| compound | space group | case | theory | remark | DFT-r2SCAN reaction barrier for H₂O dissociation starting from the free molecule and clean surface [eV] |
|---|---|---|---|---|---|
| In6 La1 Ni4 | I-42m, No. 121 | (110) face | r²SCAN | on the LaNi2In2 side of (110), with the saddle 0.51 eV below the gas | 0.00 |